Calculations on Sn2SiSF6 (space group P1) with r2SCAN+rVV10 yield a cell volume of 167.4 Å³ and a number of formula units Z of 1. With TM, we obtain for rhombohedral BSiSbN₄ (space group R3) a cell volume (hexagonal axes, 21 atoms) of 308.2 Å³ and a volume per atom of 14.68 Å³. With PBE+D3, we obtain for B2 ZnAg a cell volume (2 atoms) of 31.31 Å³. With rev-vdW-DF2, we obtain for TiTe2 (space group P63mc) a cell volume (6 atoms) of 162.0 Å³. Calculations on orthorhombic W₂BiSmO₉ (space group Pnma) with r2SCAN+D3 yield a cell volume (Z = 4) of 729.6 Å³. Calculations on rhombohedral TiHf₂C₂ (space group R-3m) with LDA yield a cell volume (hexagonal axes, 15 atoms) of 199.0 Å³. Calculations on trigonal Al₅GaN₄P₂ (space group P3m1) with PBEsol yield a cell volume (12 atoms) of 159.6 Å³. Calculations on trigonal YSbSi₂As₈Te₆ (space group P3) with r2SCAN+rVV10 yield a cell volume (Z = 1) of 557.8 Å³. Calculations on tetragonal Al₂AuSrGe (space group I4mm) with r2SCAN yield a cell volume (10 atoms) of 209.2 Å³. Calculations on Sr3Al2SnO9 (space group P-3m1) with PBEsol yield a cell volume of 176.0 Å³ and a number of atoms in the cell of 15. Calculations on CsRbHfSe3 (space group C2/c) with r2SCAN+rVV10 yield a cell volume (24 atoms) of 844.6 Å³. With PET-OMAD-S (machine-learned potential), we obtain for beta-SnS (space group Cmcm) a cell volume of 184.0 Å³ and a number of atoms in the cell of 8. With PET-OMat-S+D3(BJ) (machine-learned potential), we obtain for trigonal Ga₄TeSeS₂ (space group P3m1) a cell volume (8 atoms) of 192.9 Å³. With r2SCAN, we obtain for Ho2MgGe2 (space group P4/mbm) a cell volume of 218.5 Å³, a number of atoms in the cell of 10 and a volume per atom of 21.85 Å³. With SCAN, we obtain for W2RuB12 (space group Immm) a cell volume of 252.6 Å³ and a number of atoms in the cell of 30. With r2SCAN+rVV10, we obtain for cubic CrLiK₂F₆ (space group Fm-3m) a cell volume of 490.0 Å³ and a number of atoms in the cell of 40.